At the r2SCANh level, KRhO₂ (R-3m, rhombohedral) shows a magnetic moment per formula unit of 0.00 μB.

According to r²SCAN, KEuSi₂O₆ (P4/mmm, tetragonal) has a net moment of 0.00 μB/formula unit.

According to PBEsol, Y₂ReTc₃ (P6₃/mmc, hexagonal) has a net magnetic moment of 0.00 μB/formula unit.

At the r2SCAN+rVV10 level, Rb₄InP₂I (R-3m, rhombohedral) shows a total magnetic moment per formula unit of 0.00 μB.

According to r2SCAN+U, MnSiO₃ (C222₁, orthorhombic) has a net moment per formula unit of 0.00 μB.

According to r²SCAN, MoCrRh₂ (I4/mmm, tetragonal) has a total spin moment of 0.00 μB/formula unit.

At the r2SCAN+rVV10 level, theta-TaN (P-6m2) shows a magnetic moment per formula unit of 0.00 μB.

At the r2SCAN+D4 level, HfTi₄Se₁₀ (C2/m, monoclinic) shows a magnetic moment of 0.00 μB/formula unit.

At the r²SCAN level, YCo₄Si₂ (P4₂/mnm, tetragonal) shows a M_tot per f.u. of 5.56 μB.

According to PBEsol+SOC, CuCr₅Se₈ (F-43m, cubic) has a magnetic moment per formula unit of 15.01 μB.

At the r2SCAN+D4 level, 1T-SiTe₂ shows a total magnetic moment of 0.00 μB/formula unit.

At the PBE+U level, VO₂ (Pmn2₁, orthorhombic) (remark: the magnetic order is undecided) shows a total spin moment per formula unit of 1.00 μB.

At the r2SCAN+U level, Mg₃NiO₄ (I4/mmm, tetragonal) shows a magnetic moment of 0.00 μB per formula unit.

According to MS2, Cr₅Ge₃ (I4/mcm, tetragonal) (remark: in its own antiferromagnetic order) has a total magnetic moment of 0.00 μB per formula unit.

At the HSE06 level, Zn₄(NH₂)(OH)₂F₅ (Pm, monoclinic) shows a total spin moment of 0.00 μB per formula unit.

At the HSEsol level, Cr₂Ga₂Se₅ (P-3m1, trigonal) (remark: another spin order may be lower) shows a net magnetisation of 7.91 μB per formula unit.

According to r2SCAN+D3(BJ)-ATM, Rh₂Cu₃ (I4/mmm, tetragonal) (remark: doubtful; another spin order may be lower) has a net moment of 1.68 μB/formula unit.

According to PBE, Ba₄CoPd₄Si₅ (Cmcm, orthorhombic) has a total magnetic moment per formula unit of 0.00 μB.

According to r2SCAN+rVV10, Au2P3 (C2/m) has a total magnetic moment of 0.00 μB/formula unit.

At the r2SCAN+rVV10 level, MgMn₂F₆ (R-3, rhombohedral) shows a magnetic moment of 10.00 μB/formula unit.

According to vdW-DF-C09, HfTiVS6 (P3m1) (remark: another spin order may be lower) has a net magnetic moment of 1.01 μB per formula unit.

At the r²SCAN level, LiPrGe (P4/nmm, tetragonal) (remark: 4f moments left out) shows a M_tot per f.u. of 0.00 μB.

At the r2SCAN+U level, Na4LiV3O8 (C2/m) shows a magnetic moment of 0.00 μB/formula unit.

At the r²SCAN level, Lu₂YIr (Pnma, orthorhombic) shows a magnetic moment of 0.00 μB/formula unit.